Simulation summary

r²SCAN predicts that BaCaGeO4 [P2_1/m] has a unit-cell volume of 225.4 Å³ and a number of atoms in the cell of 14.

rev-vdW-DF2 predicts that ZrSeS4 [P2/m] has a unit cell volume (Z = 1) of 131.8 Å³.

DFT-LDA gives Heusler LiPd2Ge [Fm-3m] a conventional cell volume (16 atoms) of 210.2 Å³.

GGA-PBE gives NiO [R-3m] a unit cell volume (hexagonal axes) of 55.51 Å³ and a number of formula units Z of 3.

PET-OMAD-S (machine-learned potential) predicts that Sc5SnSe4 [I4/m] has a volume of the conventional unit cell of 414.5 Å³ and a number of atoms in the cell of 20.

SevenNet-0 (machine-learned potential) gives SrCuSi2 [Cmcm] a cell volume of 310.8 Å³ and a number of atoms in the cell of 16.

HSE06+D3(BJ) predicts that Zr2I5F [Amm2] has a conventional cell volume of 554.8 Å³ and a number of formula units Z of 2.

r²SCAN predicts that AgPd5Se8 [F-43m] has a conventional cell volume of 1207 Å³, a number of atoms in the cell of 56 and a volume per atom of 21.55 Å³.

GGA-PBEsol predicts that Lu2Hf3N6 [C2/m] has a volume of the unit cell of 286.9 Å³ and a number of formula units Z of 2.

SevenNet-l3i5 (machine-learned potential) predicts that Na2InPb [F-43m] has a unit cell volume of 451.5 Å³ and a number of atoms in the cell of 16.

rev-vdW-DF2 predicts that NbSn3S2Se6 [P3m1] has a cell volume (Z = 1) of 292.6 Å³.

r²SCAN predicts that Fe6AlGe [P4/mmm] has a unit cell volume of 96.96 Å³ and a number of atoms in the cell of 8.

GGA-PBEsol predicts that MgHgSeTe [Cm] has a unit cell volume of 490.5 Å³, a number of formula units Z of 4 and a volume per atom of 30.66 Å³.

r2SCAN+U gives MnFeSc2O6 [Cm] a unit cell volume (60 atoms) of 663.6 Å³.

HSE predicts that ZrTiO4 [Pmc21] has a unit cell volume of 222.3 Å³, a number of atoms in the cell of 12 and a volume per atom of 18.52 Å³.

HSE predicts that Ni2Sn [Fd-3m] has a unit cell volume (24 atoms) of 328.4 Å³.